DFT results

glassy LaHfAlOx (La:Hf:Al = 47:30:23)
functional: r2SCAN+rVV10
remark: a learned potential made the glass
harmonic phonon specific heat at 500 K: 0.393 J/(g K)
harmonic phonon specific heat at 600 K: 0.405 J/(g K)